Calculated properties

crystal  method  remark  mean bond distance [angstrom]  energy of formation from the elements [eV/atom]
a-Si0.62Ca0.26B0.12O0.82N0.57  r²SCAN+rVV10  a learned potential made the glass  1.934  -2.236